First-principles data

P3 Rh1 (R$\bar{3}$c) | r2SCAN meta-GGA | D$_{calc}$: 5.47 g cm⁻³ | total DOS at the Fermi energy: 0.34 per eV per atom; vs experiment: P3 Rh1 (Im-3): density 5.087 g/cm³ (x-ray)
Ruddlesden-Popper Sr$_{2}$TiO$_{4}$ (I4/mmm) | r²SCAN+U | net magnetization: 0.0 μ_B/atom
WSTe (P63mc), sheet, 1 layer | MACE-MPA-0+D3(BJ) (machine-learned potential) | cleavage energy: 0.7 J m⁻²
D0c Pt$_{3}$Al | DFT (PBEsol) | average volume per atom: 15 Å3/atom
Si1 Te1 (R3m) | r²SCAN+D4 | D$_{calc}$: 4.98 g cm⁻³ | total DOS at the Fermi energy: 0.01 per eV per atom
orthorhombic CaHfO$_{3}$ | r2SCAN meta-GGA | hole self-trapping energy: 0.66 eV | depth of the in-gap state of the self-trapped hole: 1.89 eV
F6 Re1 V1 (R$\bar{3}$) | r²SCAN+U | D$_{calc}$: 5.32 g cm⁻³ | energy above the lowest-energy combination of other phases: 61 meV atom⁻¹
Co1 Si1 V1(100) slab (Pnma), 8.8 Å film | RPBE | density of electronic states g(E) within roughly 0.2 eV on either side of the Fermi level: 0.774 states/eV per atom
Ge1 Na1 (P4/mmm) | r2SCAN meta-GGA | D$_{calc}$: 3.94 g cm⁻³ | energy above the lowest-energy combination of other phases: 234 meV atom⁻¹ | cohesive energy of the solid: 2.46 eV atom⁻¹ | total DOS at the Fermi energy: 0.38 per eV per atom; vs experiment: Ge1 Na1 (monoclinic, P21/c): density 3.09 g/cm³
Bi2 Cu1 Mn1 O6 (P1) | r2SCAN meta-GGA | site magnetic moment (max.): 2.43 μ_B | spontaneous magnetization: 0.19 T
Ge3 K2 O7 (P$\bar{4}$2$_{1}$m) | HSE06 hybrid DFT | theoretical smallest direct gap: 4.70 eV
Mo1 W3 (R$\bar{3}$m) | DFT (PBE) | formation enthalpy: 0.0 eV atom⁻¹
Mg2ZnTeO6 (P1) | PBE0 | net magnetization: 0.0 μ_B/atom
Br1 Se2 Tl5 (I4/mcm) | r2SCAN meta-GGA | net magnetization: 0.0 μ_B/atom
Ir3 Ru4 (P3m1), at 12 GPa | TPSS | theoretical bandgap: 0.0 eV
zinc-blende BN | DFT (PBEsol) | longitudinal wave velocity of the polycrystalline aggregate: 16.04 km/s | polycrystalline transverse sound velocity: 10.52 km/s | Debye temperature derived from elastic moduli: 1901 K; vs experiment: longitudinal speed of sound 16420 m/s (zinc blende, average calculated from measured elastic moduli), transverse speed of sound 10780 m/s, or 10.78 km/s (zincblende, orientational average, from measured elastic moduli), Debye temperature 1700 K (zincblende, derived from infrared spectrum, infrared spectroscopy)